Computed values

Pm-3m ZrRu(110) on P212121 Ag2GeO3(011); r²SCAN+rVV10; shortest distance across: 2.02 Å; interface dipole: -0.53 eV